First-principles data

1. trigonal SrScRuO6 (space group P312, No. 149): r2SCAN meta-GGA real part of the relative permittivity at 633 nm 6.4, imaginary part of the dielectric function at 633 nm 9.0